Simulation summary

1. Ir2CoScB2 [Cccm], under biaxial strain of +2% in the (010) plane, other dimensions fixed: PBEsol min. optical phonon freq. at Γ (imag. as negative) -65.94 1/cm